DFT results

With DFT (r2SCAN), we obtain for TiCoPtIn in F-43m a saturation magnetization of 0.37 T and a DOS spin polarization at EF of 72 %. Calculations on Mn3Ni4Ge4 in Immm with DFT (r2SCAN) yield a saturation magnetization of 0.89 T and a DOS spin polarization at EF of -22 %. With DFT (r2SCAN), we obtain for Nb4CrRu3 in P4/mmm a saturation magnetization of 0.053 T and a DOS spin polarization at EF of 37 %. With DFT (r2SCAN), we obtain for Y5Mg4Zr in P4/mmm a saturation magnetization of 0.031 T and a DOS spin polarization at EF of 10 %. With r²SCAN+U, we obtain for Fe2VO3(PO4) in Cm a saturation magnetization of 0.73 T. Calculations on Ni3Cu2 in R-3m with DFT (r2SCAN) yield a saturation magnetization of 0.37 T and a DOS spin polarization at EF of -68 %. With DFT (r2SCAN), we obtain for Fe2Ge in I4/mmm a saturation magnetization of 1.60 T and a DOS spin polarization at EF of -50 %. With DFT (r2SCAN), we obtain for NiPd3Pt4 in C2/m a saturation magnetization of 0.28 T and a DOS spin polarization at EF of -22 %. Calculations on Co3NiPt12 in P4/mmm with DFT (r2SCAN) yield a saturation magnetization of 0.55 T and a DOS spin polarization at EF of -15 %. Calculations on LiY7Cu16O32 in P2 with hybrid DFT (HSE06) (remark: the magnetic order is undecided) yield a saturation magnetization of 0.00 T and an energy of the lowest non-ferromagnetic order relative to the ferromagnetic state of -1 meV per magnetic atom. Calculations on K3TlPu2S6 in C2/m with r²SCAN+rVV10 yield a saturation magnetization of 0.29 T. With DFT (r2SCAN), we obtain for SrNiHfS3 in P21/m a saturation magnetization of 0.007 T and a DOS spin polarization at EF of 8 %.